DFT results

r2SCAN+SOC predicts that Na2MgB4N4H20 (I41/a) has a magnitude of the valence-band spin splitting of 0.00 meV, a valence-band spin-splitting coefficient α of 0.00 eV Å, a spin splitting ΔCB of 0.00 meV and a conduction-band spin-splitting constant α of 0.00 eV Å. r2SCAN+rVV10 predicts that InGaAlSb3 (Imm2) has a b-axis hole mass mh,b of 0.24 m_e, a c-axis hole effective mass of 0.35 m_e and a hole effective mass along a of 0.35 m_e. HSE06 predicts that AgBiO2 (P21/m) has a calculated direct band gap of 2.79 eV, a calculated band gap with SOC of 2.40 eV and a calculated smallest direct gap including spin–orbit coupling (SOC) of 2.62 eV. r2SCAN with HSE06 band edges gives a ScSe contact on Si(110) (remark: this method failed its lab check) a ΦBn of 0.68 eV and a ΦBp of 0.44 eV. r2SCAN with HSE06 band edges predicts that a vacancy on the Y sublattice (VY) in fergusonite YNbO4 (remark: further charges may be stable) has a transition level (3-/0) above Ev of 1.35 eV and a transition level (3-/0) below Ec of 3.89 eV. PBEsol gives CsK2CeCl6 (R3) a ΔHf of -2.1 eV atom⁻¹. r²SCAN predicts that Sc3Rh3P2S (P-62m) has a net spin moment of 0.0 Bohr magnetons per atom. r²SCAN gives the Zr2BeB3 (0001) surface (P6/mmm) a surface energy of 3.4 J/m². r2SCAN+rVV10 gives K2AuH (Cmcm) a convex hull distance ΔE_hull of 41 meV atom⁻¹, a cohesive energy per atom of 2.25 eV atom⁻¹, a D_calc of 4.09 g/cm³ and a spin-orbit-corrected formation energy per atom of -0.229 eV atom⁻¹. r2SCAN+U gives AgNiPd2O6 (C2/m) (T/K = 600) a single-grain lattice thermal conductivity κl (a axis, 100 nm grain) of 4.0 W m⁻¹ K⁻¹, a lattice contribution to the thermal conductivity along b within one grain of size 100 nm of 4.2 W m⁻¹ K⁻¹ and a κL ∥ c (within one 100 nm grain) of 0.89 W m⁻¹ K⁻¹. r²SCAN gives Ba3YSb2O9 (P-3m1) a N(EF) including spin-orbit coupling of 0.09 per eV per atom. r²SCAN gives YNiP (P-6m2) a K/μ of 1.84, a longitudinal speed of sound of 6.25 km/s, a vt of 3.51 km/s, a mean acoustic wave velocity of 3.91 km/s, a Debye temperature θD of 453 K and a minimal lattice thermal conductivity (k_min) of 1.1 W m⁻¹ K⁻¹. r2SCAN+rVV10 predicts that a-Ge34Se50Te16 (remark: a learned potential made the glass) has a dielectric constant (electronic part) of 8.40 and an εs of 13.5. PET-MAD-S 1.6 (machine-learned potential) gives TlKF2 (R-3m) a second-order elastic constant C44 of 21.91 GPa, an isotropic Poisson ratio (VRH) of 0.308, a longitudinal wave speed cL in a polycrystal of 3.112 km/s, a vt (polycrystal) of 1.641 km/s and an elastic-constant Debye temperature TD of 200.5 K. r²SCAN gives SrGe3 (I4/mmm) a free-carrier plasma frequency of 4.76 eV, a root-mean-square Fermi velocity of 7.51 ×10⁵ m/s, a ρ·λ of 17.9 ×10⁻¹⁶ Ω m², a minimum plasma frequency of 2.61 eV, a plasma frequency along the direction where it is highest of 5.53 eV and a figure of merit ρλ along the optimal transport axis of 13.9 ×10⁻¹⁶ Ω m². MS1 predicts that Mg2Zn3S5 (I-4m2) (on the lattice of Mg2Cd3S5) has a hole effective mass mh* harmonically averaged over directions of 0.559 m_e.